First-principles data

We ran r²SCAN on BaPdPtZn (R3m, rhombohedral) (remark: metallic, and in good metals electrons carry most of the heat) and found that its Pugh's ductility index (B/G) is 2.28, its longitudinal sound velocity v_L is 3.22 km/s, its transverse sound velocity is 1.69 km/s, its Debye velocity is 1.89 km/s, its Debye temperature is 197 K and its minimum phonon thermal conductivity is 0.45 W m-1 K-1.

We ran r²SCAN on Ba2Fe2Si2C (C2/m, monoclinic) (remark: metallic, and in good metals electrons carry most of the heat) and found that its Pugh's ductility index (B/G) is 1.54, its longitudinal sound velocity v_L is 4.08 km/s, its transverse sound velocity is 2.41 km/s, its Debye velocity is 2.67 km/s, its Debye temperature is 285 K and its minimum phonon thermal conductivity is 0.64 W m-1 K-1.

We ran r2SCAN+rVV10 on Ba5Bi2 (C2/c) and found that its Pugh's ductility index (B/G) is 1.92, its longitudinal sound velocity v_L is 2.43 km/s, its transverse sound velocity is 1.35 km/s, its Debye velocity is 1.50 km/s, its Debye temperature is 122 K and its minimum phonon thermal conductivity is 0.21 W m-1 K-1.

We ran r²SCAN on Cu2Ga2TeSe3 (C2, monoclinic) and found that its Pugh's ductility index (B/G) is 2.10, its longitudinal sound velocity v_L is 4.33 km/s, its transverse sound velocity is 2.34 km/s, its Debye velocity is 2.61 km/s, its Debye temperature is 273 K and its minimum phonon thermal conductivity is 0.62 W m-1 K-1.

We ran r2SCAN+rVV10 on C8H6BrCl3O (P-1) and found that its Pugh's ductility index (B/G) is 2.48, its longitudinal sound velocity v_L is 2.88 km/s, its transverse sound velocity is 1.47 km/s, its Debye velocity is 1.65 km/s, its Debye temperature is 210 K and its minimum phonon thermal conductivity is 0.59 W m-1 K-1.

We ran r2SCAN+rVV10 on hafnium(IV) chloride (P2/c, monoclinic) and found that its Pugh's ductility index (B/G) is 1.64, its longitudinal sound velocity v_L is 2.50 km/s, its transverse sound velocity is 1.45 km/s, its Debye velocity is 1.61 km/s, its Debye temperature is 160 K and its minimum phonon thermal conductivity is 0.34 W m-1 K-1.

When Ta4CuSi (I422) is calculated with r²SCAN (remark: metallic, and in good metals electrons carry most of the heat), the Pugh's ductility index (B/G) is 1.59, the longitudinal sound velocity v_L is 5.40 km/s, the transverse sound velocity is 3.16 km/s, the Debye velocity is 3.50 km/s, the Debye temperature is 414 K and the minimum phonon thermal conductivity is 1.0 W m-1 K-1.

When Ca2Pt4Si3Sb (P-4m2) is calculated with r²SCAN (remark: metallic, and in good metals electrons carry most of the heat), the Pugh's ductility index (B/G) is 4.29, the longitudinal sound velocity v_L is 4.19 km/s, the transverse sound velocity is 1.77 km/s, the Debye velocity is 2.00 km/s, the Debye temperature is 224 K and the minimum phonon thermal conductivity is 0.61 W m-1 K-1.

When La5Pd2Bi (I4/mcm, tetragonal) is calculated with r²SCAN (remark: metallic, and in good metals electrons carry most of the heat), the Pugh's ductility index (B/G) is 4.54, the longitudinal sound velocity v_L is 2.92 km/s, the transverse sound velocity is 1.20 km/s, the Debye velocity is 1.36 km/s, the Debye temperature is 130 K and the minimum phonon thermal conductivity is 0.30 W m-1 K-1.

When CaNiCoF6 (P42nm, tetragonal) is calculated with r2SCAN+U, the Pugh's ductility index (B/G) is 3.33, the longitudinal sound velocity v_L is 5.99 km/s, the transverse sound velocity is 2.77 km/s, the Debye velocity is 3.12 km/s, the Debye temperature is 398 K and the minimum phonon thermal conductivity is 1.2 W m-1 K-1.

When calcium magnesium dioxide (Pnma, orthorhombic) is calculated with r²SCAN, the Pugh's ductility index (B/G) is 1.64, the longitudinal sound velocity v_L is 8.22 km/s, the transverse sound velocity is 4.76 km/s, the Debye velocity is 5.29 km/s, the Debye temperature is 692 K and the minimum phonon thermal conductivity is 1.9 W m-1 K-1.

We ran r²SCAN on MnPt5Ge (P4/mmm, tetragonal) (remark: metallic, and in good metals electrons carry most of the heat) and found that its Pugh's ductility index (B/G) is 2.69, its longitudinal sound velocity v_L is 4.35 km/s, its transverse sound velocity is 2.17 km/s, its Debye velocity is 2.43 km/s, its Debye temperature is 289 K and its minimum phonon thermal conductivity is 0.77 W m-1 K-1.

We ran r²SCAN on BaRuSn3 (I4mm, tetragonal) (remark: metallic, and in good metals electrons carry most of the heat) and found that its Pugh's ductility index (B/G) is 3.40, its longitudinal sound velocity v_L is 3.54 km/s, its transverse sound velocity is 1.63 km/s, its Debye velocity is 1.84 km/s, its Debye temperature is 182 K and its minimum phonon thermal conductivity is 0.42 W m-1 K-1.

We ran r2SCAN+U on cubic strontium nickelate (remark: metallic, and in good metals electrons carry most of the heat) and found that its Pugh's ductility index (B/G) is 2.01, its longitudinal sound velocity v_L is 6.34 km/s, its transverse sound velocity is 3.46 km/s, its Debye velocity is 3.86 km/s, its Debye temperature is 513 K and its minimum phonon thermal conductivity is 1.5 W m-1 K-1.

When Ca6RhTe2 (P-62m, hexagonal) is calculated with r2SCAN+rVV10 (remark: metallic, and in good metals electrons carry most of the heat), the Pugh's ductility index (B/G) is 1.62, the longitudinal sound velocity v_L is 4.23 km/s, the transverse sound velocity is 2.47 km/s, the Debye velocity is 2.74 km/s, the Debye temperature is 263 K and the minimum phonon thermal conductivity is 0.53 W m-1 K-1.

When TiTa6Rh (Amm2, orthorhombic) is calculated with r²SCAN (remark: metallic, and in good metals electrons carry most of the heat), the Pugh's ductility index (B/G) is 2.78, the longitudinal sound velocity v_L is 4.48 km/s, the transverse sound velocity is 2.21 km/s, the Debye velocity is 2.48 km/s, the Debye temperature is 286 K and the minimum phonon thermal conductivity is 0.74 W m-1 K-1.

We ran r²SCAN on LiSr2SiO4F (P21/m) and found that its Pugh's ductility index (B/G) is 1.67, its longitudinal sound velocity v_L is 6.09 km/s, its transverse sound velocity is 3.51 km/s, its Debye velocity is 3.90 km/s, its Debye temperature is 499 K and its minimum phonon thermal conductivity is 1.3 W m-1 K-1.

When Pd2PtSe6 (C2/m, monoclinic) is calculated with r2SCAN+rVV10, the Pugh's ductility index (B/G) is 2.11, the longitudinal sound velocity v_L is 2.86 km/s, the transverse sound velocity is 1.54 km/s, the Debye velocity is 1.72 km/s, the Debye temperature is 182 K and the minimum phonon thermal conductivity is 0.42 W m-1 K-1.

We ran r2SCAN+rVV10 on KSeH (R3m, rhombohedral) and found that its Pugh's ductility index (B/G) is 2.36, its longitudinal sound velocity v_L is 3.04 km/s, its transverse sound velocity is 1.58 km/s, its Debye velocity is 1.77 km/s, its Debye temperature is 181 K and its minimum phonon thermal conductivity is 0.41 W m-1 K-1.

We ran r²SCAN on RuPd4Pt5 (P4/mmm, tetragonal) (remark: metallic, and in good metals electrons carry most of the heat) and found that its Pugh's ductility index (B/G) is 3.06, its longitudinal sound velocity v_L is 4.49 km/s, its transverse sound velocity is 2.15 km/s, its Debye velocity is 2.41 km/s, its Debye temperature is 292 K and its minimum phonon thermal conductivity is 0.81 W m-1 K-1.

We ran r2SCAN+rVV10 on Y5ScSb6 (C2/m, monoclinic) (remark: metallic, and in good metals electrons carry most of the heat) and found that its Pugh's ductility index (B/G) is 1.63, its longitudinal sound velocity v_L is 4.54 km/s, its transverse sound velocity is 2.64 km/s, its Debye velocity is 2.92 km/s, its Debye temperature is 284 K and its minimum phonon thermal conductivity is 0.58 W m-1 K-1.

We ran r²SCAN on wurtzite-derived Mg2PN3 and found that its Pugh's ductility index (B/G) is 1.72, its longitudinal sound velocity v_L is 9.60 km/s, its transverse sound velocity is 5.50 km/s, its Debye velocity is 6.11 km/s, its Debye temperature is 823 K and its minimum phonon thermal conductivity is 2.3 W m-1 K-1.

When KCeP4O12 (P21) is calculated with r2SCAN+U, the Pugh's ductility index (B/G) is 1.36, the longitudinal sound velocity v_L is 5.25 km/s, the transverse sound velocity is 3.19 km/s, the Debye velocity is 3.53 km/s, the Debye temperature is 436 K and the minimum phonon thermal conductivity is 1.1 W m-1 K-1.

We ran r²SCAN on La2Zn4AlSi3 (P-4m2, tetragonal) (remark: metallic, and in good metals electrons carry most of the heat) and found that its Pugh's ductility index (B/G) is 1.82, its longitudinal sound velocity v_L is 5.07 km/s, its transverse sound velocity is 2.86 km/s, its Debye velocity is 3.18 km/s, its Debye temperature is 355 K and its minimum phonon thermal conductivity is 0.85 W m-1 K-1.

We ran r2SCAN+rVV10 on Ba2InSbTe5 (Pnma) and found that its Pugh's ductility index (B/G) is 1.95, its longitudinal sound velocity v_L is 3.08 km/s, its transverse sound velocity is 1.70 km/s, its Debye velocity is 1.90 km/s, its Debye temperature is 171 K and its minimum phonon thermal conductivity is 0.33 W m-1 K-1.

We ran r²SCAN on CaIr2AlSi (P4/nmm, tetragonal) (remark: metallic, and in good metals electrons carry most of the heat) and found that its Pugh's ductility index (B/G) is 2.45, its longitudinal sound velocity v_L is 5.08 km/s, its transverse sound velocity is 2.61 km/s, its Debye velocity is 2.93 km/s, its Debye temperature is 338 K and its minimum phonon thermal conductivity is 0.86 W m-1 K-1.

We ran r2SCAN+rVV10 on CuC3NH4I (P-1) and found that its Pugh's ductility index (B/G) is 2.08, its longitudinal sound velocity v_L is 3.05 km/s, its transverse sound velocity is 1.65 km/s, its Debye velocity is 1.84 km/s, its Debye temperature is 238 K and its minimum phonon thermal conductivity is 0.66 W m-1 K-1.

When Ca2Pd2Zn3 (C2/m) is calculated with r²SCAN (remark: metallic, and in good metals electrons carry most of the heat), the Pugh's ductility index (B/G) is 2.42, the longitudinal sound velocity v_L is 3.96 km/s, the transverse sound velocity is 2.04 km/s, the Debye velocity is 2.29 km/s, the Debye temperature is 253 K and the minimum phonon thermal conductivity is 0.62 W m-1 K-1.

When Ti4Co4Si7 (I4/mmm, tetragonal) is calculated with r²SCAN (remark: metallic, and in good metals electrons carry most of the heat), the Pugh's ductility index (B/G) is 1.50, the longitudinal sound velocity v_L is 8.27 km/s, the transverse sound velocity is 4.91 km/s, the Debye velocity is 5.44 km/s, the Debye temperature is 696 K and the minimum phonon thermal conductivity is 1.9 W m-1 K-1.

When CuAu6Sn (P4/mmm, tetragonal) is calculated with r²SCAN (remark: metallic, and in good metals electrons carry most of the heat), the Pugh's ductility index (B/G) is 18.6, the longitudinal sound velocity v_L is 2.94 km/s, the transverse sound velocity is 0.66 km/s, the Debye velocity is 0.75 km/s, the Debye temperature is 86 K and the minimum phonon thermal conductivity is 0.35 W m-1 K-1.

We ran r2SCAN+rVV10 on chalcopyrite LiGaTe2 (I-42d) and found that its Pugh's ductility index (B/G) is 2.20, its longitudinal sound velocity v_L is 3.29 km/s, its transverse sound velocity is 1.75 km/s, its Debye velocity is 1.96 km/s, its Debye temperature is 188 K and its minimum phonon thermal conductivity is 0.40 W m-1 K-1.

We ran r²SCAN on SrIrPt (Imma, orthorhombic) (remark: metallic, and in good metals electrons carry most of the heat) and found that its Pugh's ductility index (B/G) is 2.20, its longitudinal sound velocity v_L is 4.18 km/s, its transverse sound velocity is 2.22 km/s, its Debye velocity is 2.48 km/s, its Debye temperature is 275 K and its minimum phonon thermal conductivity is 0.66 W m-1 K-1.